First-principles data

cubic Pt (100) contact on orthorhombic Bi2GeO5 (110)
functional: r2SCAN+rVV10 with HSE06 band edges
remark: this method failed a lab check: a barrier's change between two metals on one substrate
electron barrier: 1.86 eV
hole barrier: 1.67 eV

AuGa2 contact to ZnTe (110)
functional: r2SCAN with HSE06 band edges
remark: this method failed a lab check: a barrier's change between two contacts on one III–V crystal; this method failed a lab check: a barrier's change between two nitrides or other such compounds on Si or Ge
electron barrier: 1.17 eV
hole barrier: 0.79 eV

Be contact to InAlP2 (110)
functional: r2SCAN with HSE06 band edges
remark: this method failed a lab check: a barrier's change between two contacts on one III–V crystal; this method failed a lab check: a barrier's change between two nitrides or other such compounds on Si or Ge
electron barrier: 0.97 eV
hole barrier: 1.26 eV

TiSi2 contact to GaN (0001)
functional: r2SCAN with HSE06 band edges
remark: this method failed its lab check
electron barrier: 0.81 eV
hole barrier: 2.34 eV

cubic Au (111) contact on tetragonal TbPO4 (110)
functional: r2SCAN+rVV10 with HSE06 band edges
remark: this method failed a lab check: a barrier's change between two metals on one substrate; 4f levels left out
electron barrier: 3.97 eV
hole barrier: 3.94 eV

MgGa2 contact to InAs (100)
functional: r2SCAN with HSE06 band edges
remark: this method failed its lab check
electron barrier: -0.65 eV
hole barrier: 0.90 eV

Au3In contact to 4H-SiC (000-1)
functional: r2SCAN with HSE06 band edges
remark: this method failed its lab check
electron barrier: 2.22 eV
hole barrier: 0.91 eV

Fm-3m Cu(110) on Fm-3m Cs2GeF6(110)
functional: r2SCAN+rVV10 with HSE06 band edges
remark: this method failed a lab check: a barrier's change between two metals on one substrate
electron barrier: 2.19 eV
hole barrier: 6.61 eV

V3Ir contact to Ga2AsSb (001)
functional: r2SCAN with HSE06 band edges
remark: this method failed its lab check
electron barrier: 0.12 eV
hole barrier: 0.30 eV

monolayer HfS2 on Ag(111)
functional: r2SCAN+rVV10 with HSE06 band edges
remark: this method failed a lab check: a barrier's change between two contacts, against spectra
electron barrier: 0.242 eV
hole barrier: 1.81 eV

Re contact to InAs (110)
functional: r2SCAN with HSE06 band edges
remark: this method failed a lab check: a barrier's change between two contacts on one III–V crystal; this method failed a lab check: a barrier's change between two nitrides or other such compounds on Si or Ge
electron barrier: -0.606 eV
hole barrier: 0.855 eV

Ag(001) on ZrO2(111) (baddeleyite structure)
functional: r2SCAN+rVV10 with HSE06 band edges
electron barrier: 1.20 eV

LaNi3 contact to GaN (000-1)
functional: r2SCAN with HSE06 band edges
remark: this method failed its lab check
electron barrier: 1.06 eV
hole barrier: 2.09 eV

HfSi on Si(111), with segregated Se
functional: r2SCAN with HSE06 band edges
remark: this method failed its lab check
electron barrier: 0.33 eV
hole barrier: 0.79 eV

tetragonal Cr5B3 (112) contact on monoclinic YNbO4 (22-1)
functional: r2SCAN+rVV10 with HSE06 band edges
remark: this method failed a lab check: a barrier's change between two metals on one substrate
electron barrier: 1.31 eV
hole barrier: 3.87 eV

Pb (111) deposited on LaAlO3 (11−20)
functional: r2SCAN+rVV10 with HSE06 band edges
electron barrier: 1.49 eV